Calculated properties

Si/Si0.25Ge0.75 heterostructure, strained to Si0.6875Ge0.3125 (001) by HSE06+SOC -> conduction band step from Si to Si0.25Ge0.75 0.468 eV, valence band step from Si0.25Ge0.75 to Si -0.627 eV, calculated bandgap of Si 0.918 eV, calculated bandgap of Si0.25Ge0.75 0.759 eV
In0.25Ga0.75N/Al0.75Ga0.25N on GaN(0001) by HSE06+SOC -> conduction band step from In0.25Ga0.75N to Al0.75Ga0.25N 1.559 eV, calculated bandgap of In0.25Ga0.75N 2.295 eV, calculated bandgap of Al0.75Ga0.25N 4.544 eV
K0.5Na0.5Ta0.25Nb0.75O3/KNbO3 heterostructure, strained to K0.5Na0.5Ta0.25Nb0.75O3 (001) by a dielectric-dependent hybrid+SOC (remark: this method failed a lab check: barrier for electrons) -> conduction band step from K0.5Na0.5Ta0.25Nb0.75O3 to KNbO3 -0.214 eV
Hg0.25Zn0.3125Mg0.4375S0.75Se0.25/Zn0.875Cd0.125S0.6875Te0.3125 on ZnSe(001) by HSE06+SOC -> conduction band step from Hg0.25Zn0.3125Mg0.4375S0.75Se0.25 to Zn0.875Cd0.125S0.6875Te0.3125 0.374 eV, valence band step from Zn0.875Cd0.125S0.6875Te0.3125 to Hg0.25Zn0.3125Mg0.4375S0.75Se0.25 -0.812 eV, calculated bandgap of Hg0.25Zn0.3125Mg0.4375S0.75Se0.25 2.385 eV, calculated bandgap of Zn0.875Cd0.125S0.6875Te0.3125 1.947 eV
β-Al0.25In0.5Ga1.25O3/β-In0.5Ga1.5O3 heterostructure, strained to β-Al0.25In0.5Ga1.25O3 (010) by a dielectric-dependent hybrid+SOC -> conduction band step from β-Al0.25In0.5Ga1.25O3 to β-In0.5Ga1.5O3 -0.193 eV, calculated bandgap of β-Al0.25In0.5Ga1.25O3 4.544 eV, calculated bandgap of β-In0.5Ga1.5O3 4.416 eV
AlSb/Al0.625Ga0.375Sb on InAs(001) by HSE06+SOC -> conduction band step from AlSb to Al0.625Ga0.375Sb 0.0364 eV, valence band step from Al0.625Ga0.375Sb to AlSb -0.174 eV, calculated bandgap of AlSb 1.42 eV, calculated bandgap of Al0.625Ga0.375Sb 1.28 eV
In0.5625Ga0.4375As/Al0.5625Ga0.4375As0.4375Sb0.5625 heterostructure, strained to InP (110) by HSE06+SOC -> conduction band step from In0.5625Ga0.4375As to Al0.5625Ga0.4375As0.4375Sb0.5625 1.01 eV, valence band step from Al0.5625Ga0.4375As0.4375Sb0.5625 to In0.5625Ga0.4375As -0.206 eV, calculated bandgap of In0.5625Ga0.4375As 0.608 eV, calculated bandgap of Al0.5625Ga0.4375As0.4375Sb0.5625 1.41 eV
β-Al1.5In0.5O3/β-In0.25Ga1.75O3 heterostructure, strained to β-In0.25Ga1.75O3 (010) by a dielectric-dependent hybrid+SOC -> conduction band step from β-Al1.5In0.5O3 to β-In0.25Ga1.75O3 -1.051 eV, calculated bandgap of β-Al1.5In0.5O3 5.966 eV, calculated bandgap of β-In0.25Ga1.75O3 4.747 eV
In0.25Al0.75P0.4375Sb0.5625/Zn0.3125Cd0.6875S0.4375Se0.5625 on In0.625Ga0.375As(110) by HSE06+SOC (remark: this method failed a lab check: barrier for electrons) -> conduction band step from In0.25Al0.75P0.4375Sb0.5625 to Zn0.3125Cd0.6875S0.4375Se0.5625 -0.862 eV
Ge/Si0.46875Ge0.53125 on Si0.3125Ge0.6875(001) by HSE06+SOC -> conduction band step from Ge to Si0.46875Ge0.53125 -0.251 eV, valence band step from Si0.46875Ge0.53125 to Ge 0.424 eV, calculated bandgap of Ge 0.699 eV, calculated bandgap of Si0.46875Ge0.53125 0.872 eV
In0.5Al0.5As0.3125P0.6875/In0.1875Al0.0625Ga0.75P heterostructure, strained to GaAs (110) by HSE06+SOC -> conduction band step from In0.5Al0.5As0.3125P0.6875 to In0.1875Al0.0625Ga0.75P 0.140 eV, valence band step from In0.1875Al0.0625Ga0.75P to In0.5Al0.5As0.3125P0.6875 -0.0454 eV, calculated bandgap of In0.5Al0.5As0.3125P0.6875 1.88 eV, calculated bandgap of In0.1875Al0.0625Ga0.75P 1.97 eV
GaAs/Al0.125Ga0.875As0.875Sb0.125 heterostructure, strained to GaAs (001) by HSE06+SOC -> conduction band step from GaAs to Al0.125Ga0.875As0.875Sb0.125 0.097 eV, valence band step from Al0.125Ga0.875As0.875Sb0.125 to GaAs -0.149 eV, calculated bandgap of GaAs 1.304 eV, calculated bandgap of Al0.125Ga0.875As0.875Sb0.125 1.252 eV
MgS0.875Te0.125/Zn0.0625Cd0.9375S heterostructure, strained to GaAs (001) by HSE06+SOC -> conduction band step from MgS0.875Te0.125 to Zn0.0625Cd0.9375S -1.36 eV, valence band step from Zn0.0625Cd0.9375S to MgS0.875Te0.125 0.0563 eV, calculated bandgap of MgS0.875Te0.125 3.40 eV, calculated bandgap of Zn0.0625Cd0.9375S 2.10 eV
GaAs0.125P0.875/GaP on GaP(001) by HSE06+SOC -> conduction band step from GaAs0.125P0.875 to GaP 0.008 eV, valence band step from GaP to GaAs0.125P0.875 0.116 eV, calculated bandgap of GaAs0.125P0.875 2.095 eV, calculated bandgap of GaP 2.218 eV
Hg0.1875Zn0.375Mg0.4375Se/Hg0.6875Cd0.3125S heterostructure, strained to InP (001) by HSE06+SOC -> conduction band step from Hg0.1875Zn0.375Mg0.4375Se to Hg0.6875Cd0.3125S -1.169 eV, valence band step from Hg0.6875Cd0.3125S to Hg0.1875Zn0.375Mg0.4375Se -0.115 eV, calculated bandgap of Hg0.1875Zn0.375Mg0.4375Se 2.097 eV, calculated bandgap of Hg0.6875Cd0.3125S 0.813 eV
In0.5625Ga0.4375As0.25P0.75/In0.25Al0.1875Ga0.5625As on GaAs(001) by HSE06+SOC -> conduction band step from In0.5625Ga0.4375As0.25P0.75 to In0.25Al0.1875Ga0.5625As 0.0135 eV, valence band step from In0.25Al0.1875Ga0.5625As to In0.5625Ga0.4375As0.25P0.75 -0.273 eV, calculated bandgap of In0.5625Ga0.4375As0.25P0.75 1.52 eV, calculated bandgap of In0.25Al0.1875Ga0.5625As 1.26 eV
InAs0.8125P0.1875/In0.75Al0.0625Ga0.1875P on InP(001) by HSE06+SOC -> conduction band step from InAs0.8125P0.1875 to In0.75Al0.0625Ga0.1875P 0.498 eV, valence band step from In0.75Al0.0625Ga0.1875P to InAs0.8125P0.1875 0.426 eV, calculated bandgap of InAs0.8125P0.1875 0.511 eV, calculated bandgap of In0.75Al0.0625Ga0.1875P 1.434 eV
Hg0.25Zn0.75Se/ZnSe on ZnSe(001) by HSE06+SOC -> conduction band step from Hg0.25Zn0.75Se to ZnSe 0.608 eV, valence band step from ZnSe to Hg0.25Zn0.75Se 0.257 eV, calculated bandgap of Hg0.25Zn0.75Se 1.459 eV, calculated bandgap of ZnSe 2.323 eV
ZnTe/InAs0.4375P0.5625 heterostructure, strained to GaSb (110) by HSE06+SOC (remark: this method failed a lab check: barrier for electrons) -> conduction band step from ZnTe to InAs0.4375P0.5625 -1.440 eV
Cd0.3125Mg0.6875S0.625Te0.375/Hg0.5625Zn0.4375Se heterostructure, strained to Hg0.5625Zn0.4375Se (001) by HSE06+SOC -> conduction band step from Cd0.3125Mg0.6875S0.625Te0.375 to Hg0.5625Zn0.4375Se -1.334 eV, valence band step from Hg0.5625Zn0.4375Se to Cd0.3125Mg0.6875S0.625Te0.375 -0.183 eV, calculated bandgap of Cd0.3125Mg0.6875S0.625Te0.375 2.209 eV, calculated bandgap of Hg0.5625Zn0.4375Se 0.692 eV
Zn0.6875Mg0.3125S0.25Se0.75/In0.375Ga0.625P heterostructure, strained to Ge (110) by HSE06+SOC (remark: this method failed a lab check: barrier for electrons) -> conduction band step from Zn0.6875Mg0.3125S0.25Se0.75 to In0.375Ga0.625P 0.035 eV
In0.75Al0.25As/InAs0.875P0.125 heterostructure, strained to InAs0.875P0.125 (001) by HSE06+SOC -> conduction band step from In0.75Al0.25As to InAs0.875P0.125 -0.261 eV, valence band step from InAs0.875P0.125 to In0.75Al0.25As -0.040 eV, calculated bandgap of In0.75Al0.25As 0.719 eV, calculated bandgap of InAs0.875P0.125 0.418 eV
β-Al0.75In0.25GaO3/β-Al1.25In0.5Ga0.25O3 heterostructure, strained to β-Ga2O3 (−201) by a dielectric-dependent hybrid+SOC -> conduction band step from β-Al0.75In0.25GaO3 to β-Al1.25In0.5Ga0.25O3 0.127 eV, calculated bandgap of β-Al0.75In0.25GaO3 5.527 eV, calculated bandgap of β-Al1.25In0.5Ga0.25O3 5.586 eV
In0.5Ga0.5As0.9375Sb0.0625/GaAs0.375Sb0.625 on InP(001) by HSE06+SOC -> conduction band step from In0.5Ga0.5As0.9375Sb0.0625 to GaAs0.375Sb0.625 0.496 eV, valence band step from GaAs0.375Sb0.625 to In0.5Ga0.5As0.9375Sb0.0625 -0.411 eV, calculated bandgap of In0.5Ga0.5As0.9375Sb0.0625 0.562 eV, calculated bandgap of GaAs0.375Sb0.625 0.648 eV